{"compound": "hexagonal Er2FeOs3", "space_group": "P63/mmc", "method": "DFT (r2SCAN)", "remark": "4f moments left out", "magnetic moment [μB per formula unit]": 2.23}
{"compound": "ZrCrSi", "space_group": "Pnma", "method": "DFT (r2SCAN)", "magnetic moment [μB per formula unit]": 0.00}
{"compound": "monoclinic Ca2Ag3Cl8", "space_group": "C2/m", "method": "r2SCAN+rVV10", "magnetic moment [μB per formula unit]": 0.00}
{"compound": "triclinic Hg3AuSi2OF13", "space_group": "P1", "method": "HSEsol", "magnetic moment [μB per formula unit]": 0.00}
{"compound": "cubic Zn2Ge3O8", "space_group": "P4332", "method": "r2SCAN0", "magnetic moment [μB per formula unit]": 0.00}
{"compound": "orthorhombic ThRhPd2", "space_group": "Cmcm", "method": "r2SCAN+rVV10", "magnetic moment [μB per formula unit]": 0.00}
{"compound": "(NH4)2TcCl6", "space_group": "Fm-3m", "method": "r2SCAN+rVV10", "magnetic moment [μB per formula unit]": 0.00}
{"compound": "zinc-blende aluminium nitride", "method": "hybrid DFT (HSE06)", "magnetic moment [μB per formula unit]": 0.00}
{"compound": "orthorhombic Sr2IrO5", "space_group": "Pna21", "method": "r2SCAN+rVV10", "magnetic moment [μB per formula unit]": 0.00}
{"compound": "monoclinic Pd2Au3", "space_group": "C2/m", "method": "DFT (r2SCAN)", "magnetic moment [μB per formula unit]": 0.00}
{"compound": "tetragonal Ag3Sn", "space_group": "I4/mmm", "method": "r2SCAN+rVV10", "magnetic moment [μB per formula unit]": 0.00}
{"compound": "orthorhombic HfRh", "space_group": "Pmma", "method": "DFT (r2SCAN)", "magnetic moment [μB per formula unit]": 0.00}
{"compound": "CuIn2Se3I", "space_group": "Cm", "method": "HSE06+D3", "magnetic moment [μB per formula unit]": 0.00}
{"compound": "monoclinic K4Cu4AlF15", "space_group": "Pm", "method": "hybrid DFT (HSE06)", "magnetic moment [μB per formula unit]": 0.00}
{"compound": "hexagonal YNiPb", "space_group": "P63mc", "method": "DFT (r2SCAN)", "magnetic moment [μB per formula unit]": 0.00}
{"compound": "WPO5F", "space_group": "P21/c", "method": "HSE06+D3", "magnetic moment [μB per formula unit]": 0.00}
{"compound": "Ba2CuO3", "space_group": "P42/mmc", "method": "r2SCAN+U", "magnetic moment [μB per formula unit]": 0.00}
{"compound": "cubic Pt2TiSn", "space_group": "Fm-3m", "method": "r2SCAN+rVV10", "magnetic moment [μB per formula unit]": 0.00}
{"compound": "monoclinic Mn4GaAl5", "space_group": "C2/m", "method": "BLYP", "magnetic moment [μB per formula unit]": 8.73}
{"compound": "monoclinic Ta11WB6", "space_group": "Cm", "method": "DFT (r2SCAN)", "magnetic moment [μB per formula unit]": 0.00}
{"compound": "cubic Sr2OsGeO6", "space_group": "Fm-3m", "method": "revPBE", "remark": "another spin order may be lower", "magnetic moment [μB per formula unit]": 2.12}
{"compound": "monoclinic VTaSe4", "space_group": "P2/c", "method": "DFT-PBEsol", "remark": "another spin order may be lower", "magnetic moment [μB per formula unit]": 0.86}
{"compound": "monoclinic Ca2CuRuO6", "space_group": "P21/c", "method": "r2SCAN+U", "magnetic moment [μB per formula unit]": 1.0}
{"compound": "hexagonal ScBeAs", "space_group": "P-6m2", "method": "r2SCAN+rVV10", "magnetic moment [μB per formula unit]": 0.00}
{"compound": "orthorhombic Cr6CoRh5", "space_group": "Immm", "method": "DFT (r2SCAN)", "magnetic moment [μB per formula unit]": 0.00}
{"compound": "hexagonal TiZn2", "space_group": "P63/mmc", "method": "DFT-PBEsol", "magnetic moment [μB per formula unit]": 0.00}
{"compound": "Pt5Cu6", "space_group": "R-3m", "method": "DFT (r2SCAN)", "magnetic moment [μB per formula unit]": 0.00}
{"compound": "EuOs4Sb12", "space_group": "Im-3", "method": "DFT-PBE", "magnetic moment [μB per formula unit]": 6.14}
{"compound": "orthorhombic TiMoPt2", "space_group": "Pmma", "method": "DFT (r2SCAN)", "remark": "the magnetic order is undecided", "magnetic moment [μB per formula unit]": 0.09}
{"compound": "monoclinic SrRhH7", "space_group": "C2", "method": "DFT (r2SCAN)", "magnetic moment [μB per formula unit]": 0.00}
{"compound": "TiAu2Ga", "space_group": "P4/mmm", "method": "r2SCAN-L", "remark": "another spin order may be lower", "magnetic moment [μB per formula unit]": 0.96}
{"compound": "monoclinic Hg12Cd11BO24", "space_group": "C2/m", "method": "DFT (r2SCAN)", "magnetic moment [μB per formula unit]": 0.00}